MACE-MPA-0 (machine-learned potential) predicts that Co3Ir3WTa [Amm2, No. 38] has a conventional cell volume (16 atoms) of 217.3 Å³.